Calculations on VSbF5 (C2/c) with r²SCAN+U yield a unit cell volume (Z = 4) of 426.7 Å³ and a volume per atom of 15.24 Å³.
With DFT (r2SCAN), we obtain for BAl₃AsSb₃ (No. 156) a unit cell volume of 205.5 Å³ and a number of formula units Z of 1.
With r²SCAN+U, we obtain for Li9Fe3O2F14 (P-1) a unit cell volume (28 atoms) of 283.4 Å³.
Calculations on BiCa₂Au₂Sb (No. 115) with hybrid DFT (HSE06) yield a unit cell volume of 159.9 Å³ and a number of atoms in the cell of 6.